DFT results

1T-platinum(IV) sulfide [P-3m1] by r²SCAN+D4 -> calculated least direct gap 1.10 eV
BaAl2Se4 [I422] by DFT-r2SCAN -> calculated least direct gap 3.68 eV
vanadium(II) iodide [Pbcn] by DFT-HSE06 -> calculated least direct gap 3.11 eV
Zr3LiPO5 [P3m1] by DFT-HSE06 -> calculated least direct gap 1.52 eV, density 5.11 g/cm³, energy above competing phases 178 meV/atom
RbNbOCl4 [C2] by DFT-HSE06 -> calculated least direct gap 3.76 eV
PdCa2NaH5 [I4/mcm] by DFT-r2SCAN -> calculated least direct gap 2.06 eV
Cd3K2RbSb3 [P-62m] by HSEsol -> calculated least direct gap 0.76 eV, density 4.53 g/cm³, energy above competing phases 40 meV/atom
PbS2 [I4/mcm] by DFT-HSE06 -> calculated least direct gap 1.34 eV